First-principles data

## Bi3CsSe5 in Pnma, no. 62
r2SCAN+rVV10, harmonic results
r2SCAN+rVV10 maximum phonon frequency ω_max: 186 cm⁻¹
phonon entropy at 298 K calculated with r2SCAN: 427.5 J/(mol K)
largest imaginary phonon frequency (r2SCAN, given as negative, 0 if none): 0 cm⁻¹

## SnP2N4 in Cmm2
r2SCAN results
heat capacity at constant volume (50 K): 15.4 J/(mol K)
heat capacity at constant volume (100 K): 37.8 J/(mol K)
heat capacity at constant volume (200 K): 74.9 J/(mol K)
heat capacity at constant volume (298 K): 102.9 J/(mol K)
heat capacity at constant volume (600 K): 146.3 J/(mol K)
heat capacity at constant volume (1000 K): 163.1 J/(mol K)

## Se5SnSr4 in I4, no. 79
r2SCAN+rVV10 results
vibrational entropy at 50 K: 61 J/(mol K)
vibrational entropy at 100 K: 172 J/(mol K)
vibrational entropy at 200 K: 324 J/(mol K)
vibrational entropy at 298 K: 419 J/(mol K)
vibrational entropy at 600 K: 591 J/(mol K)
vibrational entropy at 1000 K: 718 J/(mol K)

## Al3Re2Si in P4mm, no. 99
r2SCAN, quasi-harmonic to first order, at constant pressure, with the electrons' part, if any results
Cp(300 K) from r2SCAN: 134.4 J/(mol K)

## AuPd8Si2 in Immm, no. 71
r2SCAN results
hull distance: 70 meV per atom
cohesive energy: 4.54 eV/atom
Fermi-level density of states: 0.37 per eV per atom
unenhanced Sommerfeld coefficient γ: 9.5 mJ/(mol K²)
density ρ: 11.2 g/cm³
heat of formation with spin-orbit effects included: -0.396 eV/atom

## Ga3InN4 in Cm, no. 8
PET-OMAD-S (machine-learned potential) results
mean coefficient of linear thermal expansion at room temperature: 4.027 ppm/°C
Grüneisen parameter at room temperature: 0.805
isobaric heat capacity Cp at room temperature: 148.32 J/(mol K)
entropy (298.15 K): 149.68 J/(mol K)

## Au2CaGa2Zn in P-3m1, no. 164
r2SCAN results
hull distance: 47 meV per atom
cohesive energy: 3.16 eV/atom
Fermi-level density of states: 0.31 per eV per atom
unenhanced Sommerfeld coefficient γ: 4.32 mJ/(mol K²)
density ρ: 9.10 g/cm³
heat of formation with spin-orbit effects included: -0.491 eV/atom

## PtNiCu2 in Pmm2
PBEsol+DMFT results
Sommerfeld constant: 17.256 mJ/(mol K²)

## AuGaSn in P4/nmm, no. 129
r2SCAN results
hull distance: 51 meV per atom
cohesive energy: 3.29 eV/atom
Fermi-level density of states: 0.33 per eV per atom
unenhanced Sommerfeld coefficient γ: 2.34 mJ/(mol K²)
density ρ: 9.69 g/cm³
heat of formation with spin-orbit effects included: -0.129 eV/atom

## Ni2SbSn in P-6m2, no. 187, -1.2% biaxial strain in the (0001) plane
PBEsol+DMFT results
Sommerfeld constant: 6.064 mJ/(mol K²)

## In2Pt3 in P6_3/mmc, no. 194
r2SCAN results
vibrational entropy at 50 K: 31.0 J/(mol K)
vibrational entropy at 100 K: 85.5 J/(mol K)
vibrational entropy at 200 K: 161.5 J/(mol K)
vibrational entropy at 298 K: 209.0 J/(mol K)
vibrational entropy at 600 K: 294.5 J/(mol K)
vibrational entropy at 1000 K: 358.0 J/(mol K)

## pyrite-type MgSe2
r2SCAN results
heat capacity at constant volume (50 K): 21.9 J/(mol K)
heat capacity at constant volume (100 K): 46.5 J/(mol K)
heat capacity at constant volume (200 K): 65.1 J/(mol K)
heat capacity at constant volume (298 K): 70.2 J/(mol K)
heat capacity at constant volume (600 K): 73.5 J/(mol K)
heat capacity at constant volume (1000 K): 74.4 J/(mol K)

## Bi2Sn5Y3 in Cmmm, no. 65
r2SCAN+rVV10 results
hull distance: 93 meV per atom
cohesive energy: 4.12 eV/atom
Fermi-level density of states: 0.42 per eV per atom
unenhanced Sommerfeld coefficient γ: 9.8 mJ/(mol K²)
density ρ: 7.90 g/cm³
heat of formation with spin-orbit effects included: -0.563 eV/atom

## In2Ni3Pd2 in C2/m, no. 12, +4.5% shear strain between [100] and [010]
PBEsol+DMFT results
Sommerfeld constant: 18.543 mJ/(mol K²)

## Co3HfZr2(10-10) surface in P-3m1, no. 164, 7.7 Å film
PBEsol+DMFT results
Sommerfeld constant: 16.686 mJ/(mol K²)

## cobalt thiogallate (CoGa2S4) in I-42m, no. 121
r2SCAN results
heat capacity at constant volume (50 K): 35.7 J/(mol K)
heat capacity at constant volume (100 K): 82.6 J/(mol K)
heat capacity at constant volume (200 K): 135.8 J/(mol K)
heat capacity at constant volume (298 K): 154.7 J/(mol K)
heat capacity at constant volume (600 K): 169.4 J/(mol K)
heat capacity at constant volume (1000 K): 172.9 J/(mol K)